formula, symmetry, method, result
LaAlB2O6, "R-3, No. 148", DFT (PBEsol), cell volume (hexagonal axes) 314.3 Å³; number of atoms in the cell 30
Ba3PbCl4F4, "P4mm, No. 99", r2SCAN meta-GGA, cell volume V (Z = 1) 272.3 Å³; volume per atom 22.69 Å³
SnSi5Ge6, Pmm2, DFT (PBEsol), volume of the unit cell 267.4 Å³; number of atoms in the cell 12; volume per atom 22.28 Å³
AgAu4In, P-6m2, DFT (PBE), conventional cell volume 113.1 Å³; number of atoms in the cell 6; volume per atom 18.86 Å³
Ca4SbAsSe, P3m1, SevenNet-0 (machine-learned potential), cell volume V 232.7 Å³; number of formula units Z 1
RaMn2Sb2, P-3m1, r2SCAN meta-GGA, volume of the conventional unit cell 158.0 Å³; number of formula units Z 1; volume per atom 31.60 Å³
ZrMoN2, P-6m2, DFT (PBEsol), volume of the unit cell 43.62 Å³; number of atoms in the cell 4; volume per atom 10.91 Å³
Ba4Sc4AsP3, "I4mm, No. 107", HISS, volume of the unit cell (24 atoms) 777.1 Å³
Rb4SeS, P4/mmm, optB88-vdW, conventional cell volume 246.4 Å³; number of formula units Z 1
La2RhCuB2N2, "P-4m2, No. 115", PET-OMat-S (machine-learned potential), unit-cell volume 110.5 Å³; number of atoms in the cell 8; volume per atom 13.81 Å³
ZnSnN2, "R3m, No. 160", DFT-LDA, volume of the unit cell (hexagonal axes) 157.1 Å³; number of formula units Z 3
RuIrSb4C6O6F26, P1, r²SCAN+rVV10, conventional cell volume 660.0 Å³; number of formula units Z 1